With r2SCAN, we obtain for HfTi2B4 in Immm an energy above the convex hull of 4 meV atom⁻¹, an E$_{coh}$ per atom of 6.75 eV/atom, a N(E$_F$) of 0.28 per eV per atom, an unrenormalised electronic heat capacity coefficient of 4.55 mJ/(mol K²), a crystallographic density D$_x$ of 7.30 g/cc and a SOC-corrected formation energy of -0.964 eV/atom.

With r2SCAN+rVV10, harmonic, at constant volume, we obtain for In$_3$AgAs$_2$Se$_2$ in P$\bar{4}$m2, #115 a harmonic heat capacity C$_V$ at 298 K (r2SCAN) of 191.2 J/(mol K).

With PBEsol+DMFT, we obtain for VZrHfSe$_6$ in R3, #146 a Sommerfeld constant of 51.957 mJ/(mol K²).

Calculations on a Co$_3$Ge$_2$(10$\bar{1}$1) slab in R$\bar{3}$m, #166 (8.3 Å thick film) with PBEsol+DMFT yield a Sommerfeld constant of 39.870 mJ/(mol K²).

Calculations on Ba3Bi5 in Fdd2 with r2SCAN+rVV10 yield an energy above the convex hull of 2 meV atom⁻¹, an E$_{coh}$ per atom of 3.33 eV/atom, a N(E$_F$) of 0.38 per eV per atom, an unrenormalised electronic heat capacity coefficient of 7.28 mJ/(mol K²), a crystallographic density D$_x$ of 7.82 g/cc and a SOC-corrected formation energy of -0.904 eV/atom.

Calculations on Cr$_2$InBaO$_8$ in P$\bar{3}$, #147 with r2SCAN+U yield an energy above the convex hull of 86 meV atom⁻¹, a N(E$_F$) of 0.42 per eV per atom, an unrenormalised electronic heat capacity coefficient of 11.8 mJ/(mol K²) and a crystallographic density D$_x$ of 4.38 g/cc.

Calculations on La6PtAu2N in P21/c with r2SCAN yield an energy above the convex hull of 54 meV atom⁻¹, an E$_{coh}$ per atom of 5.01 eV/atom, a N(E$_F$) of 0.76 per eV per atom, an unrenormalised electronic heat capacity coefficient of 17.8 mJ/(mol K²), a crystallographic density D$_x$ of 8.39 g/cc and a SOC-corrected formation energy of -0.921 eV/atom.

Calculations on Ti$_2$Sc$_2$O$_7$ in C2/m, #12 with r2SCAN yield a C$_V$ at 50 K of 23 J/(mol K), a C$_V$ at 100 K of 75 J/(mol K), a C$_V$ at 200 K of 158 J/(mol K), a C$_V$ at 298 K of 204 J/(mol K), a C$_V$ at 600 K of 251 J/(mol K) and a C$_V$ at 1000 K of 265 J/(mol K).

Calculations on PaKAs$_2$ in R$\bar{3}$m, #166 with r2SCAN+rVV10 yield a 50 K vibrational entropy of 20.0 J/(mol K), a 100 K vibrational entropy of 60.0 J/(mol K), a 200 K vibrational entropy of 118.8 J/(mol K), a 298 K vibrational entropy of 156.4 J/(mol K), a 600 K vibrational entropy of 224.8 J/(mol K) and a 1000 K vibrational entropy of 275.6 J/(mol K).

With a learned potential, quasi-harmonic to first order, at constant pressure, without any electrons' part, on a structure that the potential relaxed and DFT didn't, we obtain for BeMnAl2O6 in Pnma a heat capacity at constant pressure at 300 K by a learned potential of 157 J/(mol K).

With PBEsol+DMFT, we obtain for Co2NiAl in P4/mmm a Sommerfeld constant of 54.84 mJ/(mol K²).

With r2SCAN, we obtain for Fe$_3$V$_4$Y$_2$C$_3$ in C2/c, #15 an energy above the convex hull of 53 meV atom⁻¹, an E$_{coh}$ per atom of 5.66 eV/atom, a N(E$_F$) of 0.57 per eV per atom, an unrenormalised electronic heat capacity coefficient of 16.0 mJ/(mol K²) and a crystallographic density D$_x$ of 6.12 g/cc.

Calculations on Bi$_2$Pd$_2$ZrMg in I$\bar{4}$2d, #122 with r2SCAN yield an energy above the convex hull of 0.0 meV atom⁻¹, an E$_{coh}$ per atom of 3.97 eV/atom, a N(E$_F$) of 0.01 per eV per atom, an unrenormalised electronic heat capacity coefficient of 0.12 mJ/(mol K²), a crystallographic density D$_x$ of 9.13 g/cc and a SOC-corrected formation energy of -0.568 eV/atom.

With r2SCAN, we obtain for In$_{10}$Ag$_2$Ba in Fmmm, #69 an energy above the convex hull of 55 meV atom⁻¹, an E$_{coh}$ per atom of 2.62 eV/atom, a N(E$_F$) of 0.38 per eV per atom, an unrenormalised electronic heat capacity coefficient of 11.7 mJ/(mol K²) and a crystallographic density D$_x$ of 7.33 g/cc.

Calculations on SnGe2N4 in R-3m with a learned potential, harmonic, on a structure that the potential relaxed and DFT didn't yield a first phononic band gap edge ratio from a machine-learned interatomic potential (upper/lower, 1 when there is no gap) of 1.13, a ZPE (MLIP) of 83.8 meV atom⁻¹ and a vibrational contribution to the entropy at T = 298 K (ML potential) of 103.6 J/(mol K).

With r2SCAN, we obtain for Ga$_4$Np in Imma, #74 an energy above the convex hull of 6 meV atom⁻¹, an E$_{coh}$ per atom of 3.53 eV/atom, a N(E$_F$) of 0.28 per eV per atom, an unrenormalised electronic heat capacity coefficient of 3.25 mJ/(mol K²), a crystallographic density D$_x$ of 9.05 g/cc and a SOC-corrected formation energy of -0.361 eV/atom.